Computed values

Ba2 Ru1 Se6 Sr1 [#87] by DFT (PBEsol) → cell volume (20 atoms) 555.9 Å³
I1 P1 Zn2 [#156] by r2SCAN+D3(BJ) → volume of the conventional unit cell (4 atoms) 101.5 Å³, volume per atom 25.38 Å³
Se3 Te1 Zn4 [#8] by hybrid DFT (HSE06) → unit-cell volume 465.0 Å³, number of formula units Z 2, volume per atom 29.06 Å³
Cd1 Se1 Te1 Zn1 [#156] by DFT (PBEsol) → conventional cell volume 112.3 Å³, number of atoms in the cell 4